| Compound | Symmetry | Functional | Unit-cell volume (Z = 2) [Å³] |
|---|---|---|---|
| LuScAl2O6 | I-42m | SevenNet-l3i5+D3(BJ) (machine-learned potential) | 191.1 |